First-principles data

At the DFT-r2SCAN level, skutterudite LaRu4As12 shows a volume of the unit cell (34 atoms) of 624.2 Å³ and a volume per atom of 18.36 Å³.
According to PET-OMat-S+D3(BJ) (machine-learned potential), HfPtSi (space group F-43m) has a cell volume V (12 atoms) of 220.3 Å³.
At the DFT-PBEsol level, Ta5Fe (space group P4/mmm) shows a volume of the conventional unit cell (6 atoms) of 98.38 Å³.
According to DFT-PBE, TaWC (space group P3m1) has a unit cell volume (Z = 1) of 39.82 Å³.
According to DFT-PBEsol, LiIrNiGa (space group F-43m) has a conventional cell volume of 192.1 Å³, a number of atoms in the cell of 16 and a volume per atom of 12.00 Å³.
At the DFT-r2SCAN level, Mg2Ni3AlO8 (space group R3m) shows a cell volume V (hexagonal axes) of 405.7 Å³ and a number of atoms in the cell of 42.
At the MS2 level, Cs3SF (space group Pm-3m) shows a unit cell volume of 180.0 Å³ and a number of formula units Z of 1.
At the DFT-r2SCAN level, YPd7Sb2 (space group I4/mmm) shows a cell volume of 369.2 Å³ and a number of atoms in the cell of 20.